Computed values

Calculations on SnHgAg2Te2S2 (C2) with G₀W₀@r2SCAN, with spin-orbit coupling where it matters, averaged at 300 K, over all directions yield a G0W0 avg. electron mass m* of 0.08 m0.